Calculated properties

Task: estimate the DFT (r2SCAN) result for LuRhO3 (Pnma).
Answer: conventional cell volume (20 atoms) 221.2 Å³

Q: What does DFT-PBEsol give for Be4Te3Se (P-43m, #215)?
A: The conventional cell volume is 165.6 Å³, the number of formula units Z is 1 and the volume per atom is 20.70 Å³.

Task: estimate the DFT (r2SCAN) result for Zn2Al3 (P-3m1, #164).
Answer: volume of the unit cell 86.28 Å³ and number of formula units Z 1

Q: What does GFN1-xTB (tight binding) give for Ti2Pt3Se10 (P-3m1, #164)?
A: The cell volume V (Z = 1) is 281.1 Å³.

Q: What does DFT (r2SCAN) give for Pa(SeO3)2F (C2/c)?
A: The conventional cell volume (Z = 4) is 654.8 Å³.

Task: estimate the PET-MAD-S 1.6 (machine-learned potential) result for Pb3SeTe2 (P-3m1, #164).
Answer: cell volume V 199.6 Å³ and number of atoms in the cell 6

Task: estimate the hybrid DFT (HSE06) result for TaVCN (P-3m1, #164).
Answer: unit cell volume 79.92 Å³ and number of atoms in the cell 8

Q: What does DFT (r2SCAN) give for CsRbLi2Te2 (P4mm, #99)?
A: The unit cell volume is 206.6 Å³ and the number of formula units Z is 1.